At the r2SCAN+rVV10 level, BaAuScTe3 in #11 shows a linear pressure coefficient of Eg of -30.9 meV/GPa, a calculated band-gap deformation potential dE_g/d ln V of 1.10 eV, a calculated direct band gap deformation potential ∂Eg,dir/∂ln V of -0.21 eV and a hydrostatic bulk modulus of 35.7 GPa.

According to DFT-r2SCAN, AlSiO3 in #162 has a linear pressure coefficient of Eg of 20.1 meV/GPa, a calculated band-gap deformation potential dE_g/d ln V of -3.29 eV and a hydrostatic bulk modulus of 164 GPa.

At the DFT-r2SCAN level, pseudobrookite-type Sc2TiO5 shows a linear pressure coefficient of Eg of 9.6 meV/GPa, a calculated band-gap deformation potential dE_g/d ln V of -1.69 eV, a calculated direct band gap deformation potential ∂Eg,dir/∂ln V of -1.81 eV and a hydrostatic bulk modulus of 176 GPa.

According to r2SCAN+rVV10, (NH4)4P2O7 in #15 has a linear pressure coefficient of Eg of 106 meV/GPa, a calculated band-gap deformation potential dE_g/d ln V of -4.40 eV, a calculated direct band gap deformation potential ∂Eg,dir/∂ln V of -5.14 eV and a hydrostatic bulk modulus of 41.5 GPa.

According to r2SCAN+rVV10, KBa4Bi3O in I4/mcm has a linear pressure coefficient of Eg of 32.9 meV/GPa, a calculated band-gap deformation potential dE_g/d ln V of -0.89 eV, a calculated direct band gap deformation potential ∂Eg,dir/∂ln V of -0.46 eV and a hydrostatic bulk modulus of 27.0 GPa.

At the DFT-r2SCAN level, TbO(OH) in P21/m (remark: 4f levels left out) shows a linear pressure coefficient of Eg of 26.4 meV/GPa, a calculated band-gap deformation potential dE_g/d ln V of -3.12 eV, a calculated direct band gap deformation potential ∂Eg,dir/∂ln V of -3.23 eV and a hydrostatic bulk modulus of 118 GPa.

At the DFT-r2SCAN level, ordered Sr1.5Ca0.5ReN3 in #164 shows a linear pressure coefficient of Eg of -58.1 meV/GPa, a calculated band-gap deformation potential dE_g/d ln V of 4.37 eV, a calculated direct band gap deformation potential ∂Eg,dir/∂ln V of 4.52 eV and a hydrostatic bulk modulus of 75.2 GPa.

At the r2SCAN+rVV10 level, C20H16Cd2N10O16 in #2 shows a linear pressure coefficient of Eg of -91.6 meV/GPa, a calculated band-gap deformation potential dE_g/d ln V of 1.87 eV, a calculated direct band gap deformation potential ∂Eg,dir/∂ln V of 1.98 eV and a hydrostatic bulk modulus of 20.4 GPa.

At the r2SCAN+U level, MgCrF5 in #15 shows a linear pressure coefficient of Eg of 21.2 meV/GPa, a calculated band-gap deformation potential dE_g/d ln V of -1.90 eV, a calculated direct band gap deformation potential ∂Eg,dir/∂ln V of -1.90 eV, a relative change in magnetic moment per unit volumetric strain, (dM/M)/(dV/V) of 0.04 and a hydrostatic bulk modulus of 89.4 GPa.

According to r2SCAN+U, Ni5ZrO4(BO3)2 in Pmc21 has a linear pressure coefficient of Eg of -33.4 meV/GPa, a calculated band-gap deformation potential dE_g/d ln V of 5.62 eV, a calculated direct band gap deformation potential ∂Eg,dir/∂ln V of 5.62 eV, a relative change in magnetic moment per unit volumetric strain, (dM/M)/(dV/V) of 0.07 and a hydrostatic bulk modulus of 168 GPa.

According to r2SCAN+rVV10, HgCd2Te2Se in #36 has a linear pressure coefficient of Eg of 56.7 meV/GPa, a calculated band-gap deformation potential dE_g/d ln V of -2.58 eV, a calculated direct band gap deformation potential ∂Eg,dir/∂ln V of -2.58 eV and a hydrostatic bulk modulus of 45.4 GPa.

At the DFT-r2SCAN level, Ca2GeS3 in Immm shows a linear pressure coefficient of Eg of -25.9 meV/GPa, a calculated band-gap deformation potential dE_g/d ln V of 1.65 eV, a calculated direct band gap deformation potential ∂Eg,dir/∂ln V of 1.05 eV and a hydrostatic bulk modulus of 63.5 GPa.

At the DFT-r2SCAN level, AuAlS2 in #194 shows a linear pressure coefficient of Eg of -34.1 meV/GPa, a calculated band-gap deformation potential dE_g/d ln V of 2.66 eV, a calculated direct band gap deformation potential ∂Eg,dir/∂ln V of 1.27 eV and a hydrostatic bulk modulus of 78.2 GPa.

At the r2SCAN+rVV10 level, Rb4In2S5 in #2 shows a linear pressure coefficient of Eg of 19.4 meV/GPa, a calculated band-gap deformation potential dE_g/d ln V of -0.41 eV, a calculated direct band gap deformation potential ∂Eg,dir/∂ln V of -0.41 eV and a hydrostatic bulk modulus of 21.1 GPa.

According to DFT-r2SCAN, Na4MgSi2Se6 in #5 has a linear pressure coefficient of Eg of 28.9 meV/GPa, a calculated band-gap deformation potential dE_g/d ln V of -0.91 eV and a hydrostatic bulk modulus of 31.3 GPa.

According to DFT-r2SCAN, α-Cu2As2O7 has a linear pressure coefficient of Eg of -42.8 meV/GPa, a calculated band-gap deformation potential dE_g/d ln V of 2.58 eV, a calculated direct band gap deformation potential ∂Eg,dir/∂ln V of 2.60 eV, a relative change in magnetic moment per unit volumetric strain, (dM/M)/(dV/V) of -0.07 and a hydrostatic bulk modulus of 60.2 GPa.

At the DFT-r2SCAN level, Rb2Ti(PO4)2 in #147 shows a linear pressure coefficient of Eg of 102 meV/GPa, a calculated band-gap deformation potential dE_g/d ln V of -4.74 eV, a calculated direct band gap deformation potential ∂Eg,dir/∂ln V of -4.73 eV and a hydrostatic bulk modulus of 46.4 GPa.

At the DFT-r2SCAN level, KCN4HO5 in Cc shows a linear pressure coefficient of Eg of -36.1 meV/GPa, a calculated band-gap deformation potential dE_g/d ln V of 0.58 eV, a calculated direct band gap deformation potential ∂Eg,dir/∂ln V of 0.68 eV and a hydrostatic bulk modulus of 16.1 GPa.

At the DFT-r2SCAN level, AlSnTaO6 in P-31c shows a linear pressure coefficient of Eg of 24.0 meV/GPa, a calculated band-gap deformation potential dE_g/d ln V of -5.25 eV, a calculated direct band gap deformation potential ∂Eg,dir/∂ln V of -5.98 eV and a hydrostatic bulk modulus of 219 GPa.

According to r2SCAN+U, ZnFeTi(PO4)3 in #161 has a linear pressure coefficient of Eg of 27.4 meV/GPa, a calculated band-gap deformation potential dE_g/d ln V of -3.98 eV, a calculated direct band gap deformation potential ∂Eg,dir/∂ln V of -3.98 eV, a relative change in magnetic moment per unit volumetric strain, (dM/M)/(dV/V) of 0.02 and a hydrostatic bulk modulus of 145 GPa.

According to DFT-r2SCAN, BaTaO2N in #123 has a linear pressure coefficient of Eg of -7.7 meV/GPa, a calculated band-gap deformation potential dE_g/d ln V of 1.57 eV, a calculated direct band gap deformation potential ∂Eg,dir/∂ln V of 1.57 eV and a hydrostatic bulk modulus of 204 GPa.

According to DFT-r2SCAN, pyrochlore Sc2Si2O7 in #227 has a linear pressure coefficient of Eg of 13.2 meV/GPa, a calculated band-gap deformation potential dE_g/d ln V of -3.54 eV, a calculated direct band gap deformation potential ∂Eg,dir/∂ln V of -3.64 eV and a hydrostatic bulk modulus of 267 GPa.

At the r2SCAN+rVV10 level, BaGeTe2 in #15 shows a linear pressure coefficient of Eg of -73.1 meV/GPa, a calculated band-gap deformation potential dE_g/d ln V of 1.78 eV, a calculated direct band gap deformation potential ∂Eg,dir/∂ln V of 0.62 eV and a hydrostatic bulk modulus of 24.4 GPa.

At the r2SCAN+rVV10 level, C13H8BrNOS in P21 shows a linear pressure coefficient of Eg of -69.3 meV/GPa, a calculated band-gap deformation potential dE_g/d ln V of 0.74 eV, a calculated direct band gap deformation potential ∂Eg,dir/∂ln V of 1.07 eV and a hydrostatic bulk modulus of 10.7 GPa.

According to r2SCAN+rVV10, ZrF4·3H2O in #14 has a linear pressure coefficient of Eg of -60.2 meV/GPa, a calculated band-gap deformation potential dE_g/d ln V of 1.58 eV, a calculated direct band gap deformation potential ∂Eg,dir/∂ln V of 1.77 eV and a hydrostatic bulk modulus of 26.1 GPa.

At the DFT-r2SCAN level, Ca3FeN3 in #63 shows a linear pressure coefficient of Eg of -10.0 meV/GPa, a calculated band-gap deformation potential dE_g/d ln V of 0.94 eV, a calculated direct band gap deformation potential ∂Eg,dir/∂ln V of 0.71 eV, a relative change in magnetic moment per unit volumetric strain, (dM/M)/(dV/V) of 0.25 and a hydrostatic bulk modulus of 93.8 GPa.

At the r2SCAN+rVV10 level, rock-salt RbCl in #225 shows a linear pressure coefficient of Eg of 178 meV/GPa, a calculated band-gap deformation potential dE_g/d ln V of -3.31 eV, a calculated direct band gap deformation potential ∂Eg,dir/∂ln V of -3.31 eV and a hydrostatic bulk modulus of 18.6 GPa. As measured, RbCl (Fm-3m) has a pressure slope of the gap of 160 meV/GPa (NaCl structure, from exciton energy shift) and a bulk modulus of 16.16 GPa (rock salt, 300 K, adiabatic, from single-crystal elastic constants, ultrasonic pulse).

At the DFT-r2SCAN level, BaAg2SnF8 in P2/m shows a linear pressure coefficient of Eg of -18.9 meV/GPa, a calculated band-gap deformation potential dE_g/d ln V of 0.66 eV, a calculated direct band gap deformation potential ∂Eg,dir/∂ln V of 0.66 eV and a hydrostatic bulk modulus of 34.9 GPa.

At the r2SCAN+rVV10 level, C12H22Er2O23 in P1 (remark: 4f levels left out) shows a linear pressure coefficient of Eg of -46.6 meV/GPa, a calculated band-gap deformation potential dE_g/d ln V of 1.76 eV and a hydrostatic bulk modulus of 37.8 GPa.

At the DFT-r2SCAN level, AlSnSbO6 in P-31c shows a linear pressure coefficient of Eg of 53.0 meV/GPa, a calculated band-gap deformation potential dE_g/d ln V of -11.3 eV, a calculated direct band gap deformation potential ∂Eg,dir/∂ln V of -11.1 eV and a hydrostatic bulk modulus of 212 GPa.

At the DFT-r2SCAN level, K3Si(NO3)F6 in #194 shows a linear pressure coefficient of Eg of 18.2 meV/GPa, a calculated band-gap deformation potential dE_g/d ln V of -0.47 eV, a calculated direct band gap deformation potential ∂Eg,dir/∂ln V of -0.47 eV and a hydrostatic bulk modulus of 25.9 GPa.

According to r2SCAN+rVV10, ZnSb2F8 in #12 has a linear pressure coefficient of Eg of 3.8 meV/GPa, a calculated band-gap deformation potential dE_g/d ln V of -0.15 eV, a calculated direct band gap deformation potential ∂Eg,dir/∂ln V of -0.39 eV and a hydrostatic bulk modulus of 39.7 GPa.